Simulation summary

Compound; Space group; Functional; Result
zinc-blende AlP; F-43m; PBEsol; unit-cell volume (8 atoms) 163.4 Å³
InTe4Zr2; P2/m, No. 10; HSE06; unit-cell volume (Z = 1) 237.3 Å³
1T-CoTe2; -; LDA; unit-cell volume (3 atoms) 63.21 Å³
α-Zr; P6_3/mmc, No. 194; r2SCAN; unit-cell volume (2 atoms) 47.00 Å³
NaS2Tl; C2/m, No. 12; r2SCAN; "unit-cell volume 177.9 Å³; number of formula units Z 2; volume per atom 22.23 Å³"
As2BaLaNi2; P-3m1, No. 164; r2SCAN; unit-cell volume (6 atoms) 133.4 Å³
Al2Se3; R-3m, No. 166; HSE06+D3; "unit-cell volume (hexagonal axes) 304.6 Å³; number of formula units Z 3"
perovskite CaCrO3; -; r2SCAN+U; "unit-cell volume 209.6 Å³; number of formula units Z 4"